DFT results

Crystal & Symmetry & Case & Theory & Remark & Result \\
\hline
BaHfWN$_4$ & P2$_1$/m, No. 11 & - & r2SCAN meta-GGA & - & bulk-to-shear modulus ratio 3.66; longitudinal elastic wave velocity (v$_l$) 3.68 km/s; speed of sound (transverse waves) 1.65 km/s; Debye velocity 1.86 km/s; θ$_D$ 216 K; κ$_L$,min 0.59 W m⁻¹ K⁻¹ \\
Ba$_2$Te$_2$S$_5$ & P$\bar{1}$, No. 2 & - & r2SCAN+rVV10 & - & C45 -0.1 GPa; C46 0.7 GPa; C56 3.4 GPa \\
Sr$_2$B$_5$O$_9$(OH)·H$_2$O & P1, No. 1 & Be$_{B}$, 1a position (0.35, 0.16, 0.42), optimal growth conditions for forming this defect & r2SCAN with HSE06 band edges & further charges may be stable & defect formation energy at mid-gap 0.12 eV \\
GaAlAsSb & P3m1, No. 156 & at p = 8 GPa & TPSSh & - & calculated E$_g$ 1.00 eV \\
Pb$_5$SSe$_2$Te$_2$(010) & C2/m, No. 12 & film thickness 8.8 Å & HSEsol & - & calculated smallest direct gap 1.638 eV \\
K$_2$CaMgAs$_2$ & P$\bar{4}$m2, No. 115 & - & r2SCAN+rVV10 shifted to the HSE06 gap & - & calculated offset of the absorption onset above the band gap 0.13 eV; photon energy hν at the 10 per micron onset of direct absorption 3.02 eV; direct-transition absorption coefficient α(589 nm) 1.3 per μm; theoretical maximum power conversion efficiency of a 0.5 μm thick solar cell from direct absorption 19.0 % \\
C$_{16}$H$_{26}$N$_2$O$_7$ & P1, No. 1 & - & r2SCAN with spin–orbit coupling & - & valence-band spin-splitting energy 0.00 meV; SOC-induced conduction-band spin splitting 0.00 meV \\
SrAu2 & Imma & - & r2SCAN meta-GGA & - & C44 21.8 GPa; C55 20.7 GPa; C66 20.0 GPa \\
KNaMo$_2$O$_4$ & C2/m, No. 12 & - & r2SCAN+U & - & cell volume per atom 12.9 Å3/atom \\
ScZn$_4$Al & C2/m, No. 12 & - & r2SCAN meta-GGA & - & C11 184 GPa; C12 48.1 GPa; C13 46.8 GPa; C22 188 GPa; C23 43.7 GPa; C33 153 GPa \\
Nb$_2$Al & I4/mmm, No. 139 & - & HSE06 hybrid DFT & without LO-TO splitting & highest Γ-point phonon frequency 305 cm-1 \\
Sc$_3$ZnN$_2$ & P6$_3$/mmc, No. 194 & In$_{Zn}$, 1 of 8 replaced & r2SCAN meta-GGA & - & D(E) averaged from about 0.4 eV below to about 0.4 eV above E$_F$ 0.439 states/eV per atom \\
HfPtAl(110) & F$\bar{4}$3m, No. 216 & - & r2SCAN meta-GGA & - & specific surface energy 1.79 J m⁻² \\
Ba(NH3)2S2 & P-1 & - & r2SCAN+rVV10 & - & exfoliation energy (E$_{exf}$) 21.1 meV/Å²; E$_{exfol}$/atom 37 meV/atom; ionisation energy of the monolayer 3.06 eV; monolayer electron affinity 1.18 eV \\
MgAl$_2$TiO$_6$ & R3, No. 146 & Gd$_{Mg}$ & HSE06 hybrid DFT & further charges may be stable; 4f levels left out & E(0/+1) - E$_{VBM}$ 4.28 eV; E$_{CBM}$ - E(0/+1) 0.96 eV \\
In$_{29.9}$Ge$_{8.4}$O$_{61.7}$ glass & - & - & r2SCAN+rVV10 & a learned potential made the glass & mass density 6.318 g/cc; elastic modulus 97.567 GPa; mean cation coordination number 5.364; mean bond distance 2.090 Å; formation energy -1.780 eV per atom \\
Li$_3$Cu$_3$In$_6$Sn$_2$S$_{14}$ & P1, No. 1 & - & r2SCAN+rVV10, an upper bound & - & E$_{nonpolar}$ − E$_{polar}$ 6.5 meV/atom \\
Rh$_5$IrAl$_6$ & Cmmm, No. 65 & - & r2SCAN meta-GGA & - & closest Ir–Al contact distance 2.58 Å; closest Rh–Al contact distance 2.58 Å \\
YScO$_3$ (yttrium orthoscandate) & P6$_3$cm, No. 185 & CB electrons & HSE06 with spin–orbit coupling & - & Seebeck coefficient S at T = 600 K and doping concentration 1e+18 cm⁻³ -697 μV K⁻¹; Seebeck coefficient S at T = 600 K and doping concentration 1e+19 cm⁻³ -498 μV K⁻¹; Seebeck coefficient S at T = 600 K and doping concentration 1e+20 cm⁻³ -300 μV K⁻¹; Seebeck coefficient S at T = 600 K and doping concentration 1e+21 cm⁻³ -108 μV K⁻¹ \\
P63/mmc MoTe2(0001) on F-43m BeSe(111)A & - & - & r2SCAN+rVV10 with HSE06 band edges & - & VBO (MoTe$_2$ relative to BeSe) -0.26 eV; CBO (MoTe$_2$ relative to BeSe) -2.39 eV \\
Sc$_2$BeSi$_3$ & Fmmm, No. 69 & - & r2SCAN meta-GGA & - & total magnetic moment per atom 0.00 Bohr magnetons per atom \\
Na$_5$InCl$_8$ & Cmmm, No. 65 & - & HSE06 hybrid DFT & - & calculated E$_g$ 5.18 eV \\
CaLa$_3$GaSi$_3$ & Pmm2, No. 25 & - & r2SCAN meta-GGA & - & enthalpy of formation -0.75 eV per atom \\
orthorhombic YF$_3$(010)/orthorhombic BaNb$_2$O$_6$(010) & - & - & r2SCAN+rVV10 with HSE06 band edges & - & VBO (YF$_3$ relative to BaNb$_2$O$_6$) -3.05 eV; CBO (YF$_3$ relative to BaNb$_2$O$_6$) 2.92 eV \\